{"formula": "In3AlAs4", "sg": "I-42m", "case": "neutral In vacancy (site 1 of 2), 40-atom cell", "xc": "r2SCAN", "mean radial shift ⟨Δr⟩ of the defect's first neighbours (negative if inward) [angstrom]": -0.245, "largest displacement magnitude among host-lattice atoms [angstrom]": 0.267}
{"formula": "ZrMo3S7Te", "sg": "P3m1", "case": "neutral S vacancy (site 6 of 7), 36-atom cell", "xc": "r2SCAN+D3(BJ)", "mean radial shift ⟨Δr⟩ of the defect's first neighbours (negative if inward) [angstrom]": 0.048, "largest displacement magnitude among host-lattice atoms [angstrom]": 0.155}
{"formula": "Mg2ZrPt3", "sg": "P-3m1", "case": "neutral Zr-on-Pt antisite (next to 4 Mg and 4 Zr), 36-atom cell", "xc": "r2SCAN", "mean radial shift ⟨Δr⟩ of the defect's first neighbours (negative if inward) [angstrom]": 0.124, "largest displacement magnitude among host-lattice atoms [angstrom]": 0.138}
{"formula": "tetragonal Au14AgAl", "sg": "P4/mmm", "case": "neutral vacant gold site (site 3 of 5), 32 atoms/cell", "xc": "r2SCAN", "mean radial shift ⟨Δr⟩ of the defect's first neighbours (negative if inward) [angstrom]": -0.052, "largest displacement magnitude among host-lattice atoms [angstrom]": 0.099}
{"formula": "monoclinic ordered ZrSe1.5Te0.5", "sg": "C2/m", "case": "neutral vacant selenium site (site 3 of 3), 36 atoms/cell", "xc": "r2SCAN+D3(BJ)", "mean radial shift ⟨Δr⟩ of the defect's first neighbours (negative if inward) [angstrom]": 0.358, "largest displacement magnitude among host-lattice atoms [angstrom]": 0.379}
{"formula": "trigonal Ba3HfFe2O9", "sg": "P-3m1", "case": "neutral vacant oxygen site (next to 1 Fe and 1 Hf), 30 atoms/cell", "xc": "r2SCAN", "mean radial shift ⟨Δr⟩ of the defect's first neighbours (negative if inward) [angstrom]": 0.217, "largest displacement magnitude among host-lattice atoms [angstrom]": 0.220}
{"formula": "triclinic Y6Si2SbTe3", "sg": "P-1", "case": "neutral vacant yttrium site (next to 3 Si and 3 Te), 36 atoms/cell", "xc": "r2SCAN", "mean radial shift ⟨Δr⟩ of the defect's first neighbours (negative if inward) [angstrom]": 0.048, "largest displacement magnitude among host-lattice atoms [angstrom]": 0.066}
{"formula": "monoclinic Cd3Hg3S2Te4", "sg": "Pm", "case": "neutral vacant cadmium site (next to 4 Te), 24 atoms/cell", "xc": "r2SCAN", "mean radial shift ⟨Δr⟩ of the defect's first neighbours (negative if inward) [angstrom]": -0.273, "largest displacement magnitude among host-lattice atoms [angstrom]": 0.307}
{"formula": "CoPd3Ni4", "sg": "Pm", "case": "neutral Pd vacancy (next to 7 Ni and 5 Pd), 32-atom cell", "xc": "PBEsol", "mean radial shift ⟨Δr⟩ of the defect's first neighbours (negative if inward) [angstrom]": -0.054, "largest displacement magnitude among host-lattice atoms [angstrom]": 0.099}
{"formula": "tetragonal La2Ni3AgSi4", "sg": "P-4m2", "case": "neutral vacant nickel site (4-fold site), 30 atoms/cell", "xc": "r2SCAN", "mean radial shift ⟨Δr⟩ of the defect's first neighbours (negative if inward) [angstrom]": 0.216, "largest displacement magnitude among host-lattice atoms [angstrom]": 0.231}
{"formula": "monoclinic In7GaP7As", "sg": "Pm", "case": "neutral vacant indium site (site 5 of 7), 32 atoms/cell", "xc": "r2SCAN", "mean radial shift ⟨Δr⟩ of the defect's first neighbours (negative if inward) [angstrom]": -0.124, "largest displacement magnitude among host-lattice atoms [angstrom]": 0.381}
{"formula": "tetragonal Ba2FeNbO6", "sg": "P4/mmm", "case": "neutral iron-on-niobium antisite, 40 atoms/cell", "xc": "r2SCAN", "remark": "not the ground state", "mean radial shift ⟨Δr⟩ of the defect's first neighbours (negative if inward) [angstrom]": 0.089, "largest displacement magnitude among host-lattice atoms [angstrom]": 0.236}
{"formula": "Ca6GeO8", "sg": "Fm-3m", "case": "neutral Ca vacancy, 30-atom cell", "xc": "r2SCAN", "mean radial shift ⟨Δr⟩ of the defect's first neighbours (negative if inward) [angstrom]": 0.123, "largest displacement magnitude among host-lattice atoms [angstrom]": 0.149}
{"formula": "hexagonal Mg2TaAlB8", "sg": "P6/mmm", "case": "neutral vacant aluminum site, 48 atoms/cell", "xc": "r2SCAN", "mean radial shift ⟨Δr⟩ of the defect's first neighbours (negative if inward) [angstrom]": -0.019, "largest displacement magnitude among host-lattice atoms [angstrom]": 0.094}
{"formula": "rhombohedral MgSc4Ir2Cu", "sg": "R-3m", "case": "neutral copper-on-magnesium antisite, 32 atoms/cell", "xc": "r2SCAN", "mean radial shift ⟨Δr⟩ of the defect's first neighbours (negative if inward) [angstrom]": -0.035, "largest displacement magnitude among host-lattice atoms [angstrom]": 0.085}
{"formula": "orthorhombic Au14CuIn", "sg": "Amm2", "case": "neutral vacant gold site (site 1 of 7), 32 atoms/cell", "xc": "r2SCAN", "mean radial shift ⟨Δr⟩ of the defect's first neighbours (negative if inward) [angstrom]": -0.057, "largest displacement magnitude among host-lattice atoms [angstrom]": 0.087}
{"formula": "tetragonal YScNb2Ge2", "sg": "P4mm", "case": "neutral vacant germanium site (next to 4 Nb, 1 Sc and 4 Y), 24 atoms/cell", "xc": "r2SCAN", "mean radial shift ⟨Δr⟩ of the defect's first neighbours (negative if inward) [angstrom]": -0.015, "largest displacement magnitude among host-lattice atoms [angstrom]": 0.127}
{"formula": "orthorhombic Sc2InGaN4", "sg": "Pmmm", "case": "neutral vacant indium site, 32 atoms/cell", "xc": "r2SCAN", "mean radial shift ⟨Δr⟩ of the defect's first neighbours (negative if inward) [angstrom]": 0.117, "largest displacement magnitude among host-lattice atoms [angstrom]": 0.137}
{"formula": "tetragonal Sc2ZrZn", "sg": "P4/mmm", "case": "neutral vacant zinc site, 32 atoms/cell", "xc": "r2SCAN", "mean radial shift ⟨Δr⟩ of the defect's first neighbours (negative if inward) [angstrom]": 0.003, "largest displacement magnitude among host-lattice atoms [angstrom]": 0.072}